Calculations on perovskite GdNiO3 in Pnma, #62 with r²SCAN+U yield a unit-cell volume (20 atoms) of 217.0 Å³.
With MACE-MPA-0 (machine-learned potential), we obtain for cubic CaVO3 in Pm-3m a cell volume of 57.44 Å³ and a number of formula units Z of 1.